Calculated properties

DFT-r2SCAN run on intermetallic HfFePt2 (P4/mmm, No. 123) finished: incompressibility = 205 GPa
DFT-r2SCAN run on ordered SnS0.4Se0.4Te0.2 (R3m, No. 160), (10-10) biaxial strain, ε = +1.2% finished: volume per atom = 28.1 Å³/atom
r2SCAN+rVV10 run on intermetallic Fe3CoPd2Ni6 (Pm, No. 6), neutral Co-on-Pd antisite defect (Co_Pd) (next to 4 Fe, 6 Ni and 2 Pd), 24-atom supercell finished: density of states within about 0.4 eV of the Fermi energy = 0.557 states/eV per atom, spin polarization near the Fermi level = -49.20 %, total magnetic moment per cell = 33.97 Bohr magnetons, largest local magnetic moment (spin contribution) = 3.252 Bohr magnetons
DFT-r2SCAN run on YHfIrO6 (P-31c) finished: hull distance = 95 meV atom⁻¹, E_coh = 6.44 eV atom⁻¹, ρ_calc = 7.91 g cm⁻³, formation energy with SOC = -2.605 eV atom⁻¹
r2SCAN+U run on La2MgMnO8Sr2 (C2/m, No. 12) finished: Pugh ratio (K/G) = 1.67, longitudinal sound velocity = 6.55 km/s, transverse sound velocity = 3.78 km/s, average speed of sound = 4.20 km/s, characteristic Debye temperature Θ = 528 K, minimum lattice thermal conductivity κ_min = 1.4 W/m-K
r2SCAN with spin–orbit coupling run on intermetallic CoNi (I41/amd, No. 141) finished: magnetization due to electron spin = 1.40 T; vs lab value: Co0.5Ni0.5 (alloy, Fm-3m): saturation moment per atom = 1.14 μB
r2SCAN+rVV10 shifted to the HSE06 gap run on K2AgAs (potassium silver arsenide) (Cmcm, No. 63) finished: theoretical absorption edge offset above E_g = 0.40 eV, absorption threshold for vertical transitions at α = 10 μm⁻¹ = 2.41 eV, α_direct at λ = 589 nm = 0.37 per μm, ideal solar cell efficiency for a 0.5 μm thick absorber with direct absorption only = 16.2 %
r2SCAN+U run on La2MnAlO6 (lanthanum manganese aluminum oxide) (P4/mmm, No. 123) finished: occupation n_5d per La atom = 1.1, DOS-weighted average of E − E_F over occupied La 5d states = -5.05 eV, occupation n_4f per La atom = 0.2, DOS-weighted average of E − E_F over occupied La 4f states = -4.02 eV, occupation n_3d per Mn atom = 4.9, DOS-weighted average of E − E_F over occupied Mn 3d states = -4.73 eV
DFT-r2SCAN run on Cu2HgSnSe2S2 (C2) finished: total magnetic moment per atom = 0.00 Bohr magnetons per atom
PET-OMat-S (machine-learned potential) run on Y5PtTe4 (yttrium platinum telluride) (I4/mmm, No. 139) finished: single-crystal elastic constant C44 = 19.25 GPa, Voigt-Reuss-Hill Poisson ratio ν_VRH = 0.300, longitudinal acoustic velocity (polycrystalline average) = 3.782 km/s, v_t (polycrystal) = 2.022 km/s, Debye temperature from elastic constants = 220.2 K
DFT-r2SCAN run on CaRh4Sb12 (calcium rhodium antimonide) (Im-3, No. 204) finished: absorption cross section per particle volume (C_abs/V) for a small sphere immersed in water, 400 to 700 nm = 8.2 μm²/μm³, absorption cross section per particle volume (C_abs/V) for a small sphere immersed in water, 700 to 1350 nm = 2.3 μm²/μm³
DFT-r2SCAN run on Sc3IrGa2Al3 (P-62m) finished: nearest-neighbour Ir–Al distance = 2.59 Å, nearest-neighbour Ga–Al distance = 2.60 Å, nearest-neighbour Sc–Ir distance = 2.79 Å
DFT-r2SCAN run on BaMo on amorphous ZrO2 (remark: a learned potential made the glass) finished: workfunction of the detached gate metal = 2.40 eV, unrelaxed W_sep = 2.69 J/m^2
DFT-r2SCAN run on Fe5Ge (P-3m1) finished: G = 47 GPa, elastic modulus (E) = 129 GPa
DFT-HSE06 run on IrGaO4 (I41md), C substituting for O (next to 2 Ga and 1 Ir), 6.25% C finished: density of states within about 0.4 eV of the Fermi energy = 0.135 states/eV per atom
DFT-r2SCAN run on Zr4Rh2N (zirconium rhodium nitride) (Fd-3m, No. 227) finished: density of states at the Fermi level = 0.88 per eV per atom